First-principles data

| Compound | Symmetry | Functional | Result |
|---|---|---|---|
| half-Heusler PdMgSb | - | GGA-PBEsol | phonon-limited resistivity at 300 K along the best direction 10.00 μΩ cm; ratio of the highest to the lowest resistivity by direction 1.00; phonon-limited resistivity at 77 K by Ziman's formula 1.77 μΩ cm; rise of the phonon-limited resistivity with temperature at 300 K 0.35 % per K; Drude lifetime of the electrons at 300 K 12.7 fs; plasma energy in PBEsol 6.21 eV |
| orthorhombic cobalt tungsten chloride CoWCl5 | Cmme | r2SCAN+U+rVV10 | largest atomic moment 2.58 μB; magnetisation 0.00 T; lead of parallel spins over the best other order -159 meV per magnetic atom |